[r2SCAN] Sc₄CoPd in C2/c, #15: volume = 20.0 Å³/atom
[r2SCAN] SrLu₂Hf₄S₁₂ in P-31m, #162: density = 5.32 g/cm³, energy above competing phases = 21 meV/atom, cohesive energy = 5.76 eV/atom
[r2SCAN] Ag₃Zn in P6₃/mmc, #194: resistivity times mean free path along worst axis = 11.5 ×10⁻¹⁶ Ω m²
[r2SCAN] La₃ZnAlS₇ in P6₃, #173: electron mass (in the ab plane) = 0.91 m_e, electron mass (along c) = 3.0 m_e
[r2SCAN] Zr₃Co₄Ge₂Si₂ in Immm, #71, neutral zirconium-site vacancy (V_Zr) (12-fold site), 33-atom cell, from the pure elements: formation energy = 4.50 eV
[r2SCAN] YZr4Ir5 in P4/mmm: states at the Fermi level per eV per atom of its element (Y 4d) = 0.44, states at the Fermi level per eV per atom of its element (Zr 4d) = 0.57, states at the Fermi level per eV per atom of its element (Ir 5d) = 0.68
[r2SCAN] ZrTiIr in Pnma, #62: interband ε2 (0.5 eV) = 52, interband ε2 (0.75 eV) = 38, interband ε2 (1 eV) = 35, interband ε2 (1.25 eV) = 30, interband ε2 (1.5 eV) = 24, interband ε2 (2 eV) = 22
[r2SCAN+rVV10] PbSe in Pm-3m, #221: elastic constant (C11) = 117 GPa, elastic constant (C12) = 27.9 GPa, elastic constant (C44) = 7.7 GPa
[r2SCAN+rVV10] KSn(C2O4)F in P21/c: hole mass (along b) = 1.0 m_e, hole mass (along c) = 3.1 m_e
[HSE06+D3] Cs₂CdPb in Cmcm, #63: calculated band gap = 0.46 eV
[r2SCAN] Cd₂V₂O₇ in P-1, #2: distance to the next valence band = 0.01 eV
[HISS] In₂HfSiO₇(010) surface in Cm, #8, 13.2 Å film: surface electron affinity = 3.39 eV
[r2SCAN] Sm₂O₂Se in P-3m1, #164, at 600 K: lattice thermal conductivity (a) = 7.2 W/(m K), lattice thermal conductivity (b) = 7.2 W/(m K), lattice thermal conductivity (c) = 4.7 W/(m K)
[r2SCAN+rVV10] Ag2SbSe3 in Cmc21: electrons per atom (filled shells, Ag 4d) = 9.8, band centre from the Fermi level (filled shells, Ag 4d) = -3.64 eV, electrons per atom (filled shells, Sb 5s) = 1.8, band centre from the Fermi level (filled shells, Sb 5s) = -9.08 eV, electrons per atom (filled shells, Sb 5p) = 2.6, electrons per atom (filled shells, Se 4p) = 4.6
[r2SCAN] MnAl₂Si in P6₃/mmc, #194: largest atomic moment = 0.80 μB, magnetisation = 0.00 T, size of the spin polarisation at Fermi level = 0.00 %, lead of parallel spins over the best other order = -12 meV per magnetic atom
[r2SCAN+rVV10] CmHBr₂ in P6₃/mmc, #194, at 600 K: median speed (heat carriers along the worst direction) = 1.0 km/s, median lifetime (heat carriers along the worst direction) = 26 ps
[r2SCAN+rVV10] Ba₂Sc₂Sb₂S in I4/mmm, #139: elastic constant (C11) = 118 GPa, elastic constant (C12) = 26.7 GPa, elastic constant (C13) = 15.5 GPa, elastic constant (C44) = 14.5 GPa, elastic constant (C66) = 30.7 GPa
[r2SCAN] LiAl(PO₄)(OH) in P-1, #2: electron Frohlich coupling = 2.08, electron polaron binding = 200 meV, electron polaron mass = 0.77 m_e, hole Frohlich coupling = 6.29, mean longitudinal polar phonon = 94 meV
[r2SCAN] CaNb₂O₆ in Pbam, #55: formation energy = -3.07 eV/atom [experimental value: CaNb2O6 (Pbcn): formation enthalpy = -2675.2 kJ/mol (298 K)]
[r2SCAN] Ca₂Rh₂Al in Immm, #71 (remark: metallic, and in good metals electrons carry most of the heat): electronic thermal conductivity by Wiedemann Franz at 300 K = 58 W/(m K), bulk over shear modulus = 2.38, longitudinal sound speed = 4.97 km/s, transverse sound speed = 2.58 km/s, mean sound speed = 2.89 km/s, Debye temperature = 314 K, minimum lattice thermal conductivity = 0.75 W/(m K)
[HSEsol] CoCuBi in F-43m, #216: density of states within about 0.2 eV of the Fermi level = 0.341 states/eV per atom, spin polarisation near the Fermi level = -11.39 %, largest spin moment on one atom = 1.972 μB
[r2SCAN] Ag₂In₂SeS₃ in C2, #5, In 3d XPS peak, reference: indium, in space group 139: binding energy from the valence band top = 444.32 eV, binding energy shift = 0.42 eV, initial state part of the shift = -0.43 eV, screening part of the shift = 0.85 eV
[r2SCAN+U] tetragonal spinel Mn₃O₄(001) surface, outermost layer a half layer of Mn, subsurface Mn₂O₄: filled surface states above valence top = 0.18 eV, tensile surface stress averaged over directions = 0.9 N/m
[r2SCAN] Hf3ZrN in Immm: plasma frequency = 3.25 eV, rms Fermi velocity = 2.84 ×10⁵ m/s, resistivity times mean free path = 14.4 ×10⁻¹⁶ Ω m², lowest plasma frequency = 3.18 eV, highest plasma frequency = 3.34 eV, resistivity times mean free path along best axis = 13.9 ×10⁻¹⁶ Ω m²
[r2SCAN] CaAl2Si2 in P63/mmc, Ge substituting for Si, 1 in 12: lattice constant a = 4.142 Å, lattice constant c = 14.27 Å, mean distance from the doped site to its 4 nearest neighbours = 2.553 Å, change in volume per atom = 0.197 %
[r2SCAN] BaPuO3 in Pnma: calculated least direct gap = 0.78 eV, calculated band gap with spin-orbit coupling = 0.73 eV
[PBEsol] Pb₄CdS₅(010) surface in Immm, #71, 11.7 Å film: calculated smallest direct gap = 1.007 eV
[r2SCAN+rVV10] Cs₂LiNp₂S₆ in C2/m, #12: mean Bader basin volume (Cs) = 37.1 Å³, mean Bader basin volume (Li) = 4.2 Å³, mean Bader basin volume (Np) = 18.6 Å³, mean Bader basin volume (S) = 33.2 Å³
[r2SCAN] ZrNiAs in P6₃/mmc, #194: colour CIELAB (L*) = 72, colour CIELAB (a*) = 2, colour CIELAB (b*) = 0.00, colour CIELAB (C*) = 2
[r2SCAN+rVV10] Co₂MnGe (111)/Na₂Se (111) stack: shortest distance across = 2.56 Å, interface dipole = 2.31 eV
[r2SCAN+U+rVV10] orthorhombic CrI₂: mean Bader basin volume (Cr) = 14.0 Å³, mean Bader basin volume (I) = 43.4 Å³
[r2SCAN] Y₂MgGe₂ in P4/mbm, #127, neutral germanium-site vacancy (V_Ge), Ge-rich: unrelaxed formation energy = 2.66 eV